tetragonal NbMoRu (space group P4/nmm, no. 129), ruthenium-99 Mössbauer spectra; r2SCAN meta-GGA; Ru isomer shift relative to Ru metal -0.11 mm/s; quadrupole coupling eQV_zz at the Ru site -0.09 mm/s; EFG tensor eigenvalue V_zz for Ru -1.14 ×10²¹ V/m²; asymmetry parameter of the electric field gradient at Ru 0.00
cubic Ru3Ge7 (space group Im-3m, no. 229), ruthenium-99 Mössbauer spectra; r2SCAN meta-GGA; Ru isomer shift relative to Ru metal -0.38 mm/s; quadrupole coupling eQV_zz at the Ru site -0.68 mm/s; EFG tensor eigenvalue V_zz for Ru -8.77 ×10²¹ V/m²; asymmetry parameter of the electric field gradient at Ru 0.00
hexagonal Sc3Ru2RhAl3 (space group P-62m, no. 189), ruthenium-99 Mössbauer spectra; r2SCAN meta-GGA; Ru isomer shift relative to Ru metal 0.14 mm/s; quadrupole coupling eQV_zz at the Ru site 0.53 mm/s; EFG tensor eigenvalue V_zz for Ru 6.82 ×10²¹ V/m²; asymmetry parameter of the electric field gradient at Ru 0.00
monoclinic Sm3Ru2Ge4 (space group C2/m, no. 12), ruthenium-99 Mössbauer spectra; r2SCAN meta-GGA; Ru isomer shift relative to Ru metal -0.40 mm/s; quadrupole coupling eQV_zz at the Ru site 0.33 mm/s; EFG tensor eigenvalue V_zz for Ru 4.24 ×10²¹ V/m²; asymmetry parameter of the electric field gradient at Ru 0.15